DFT results

MACE-MPA-0 (machine-learned potential) predicts that MgAg6P4 [P-6m2] has a volume of the conventional unit cell (Z = 1) of 194.7 Å³.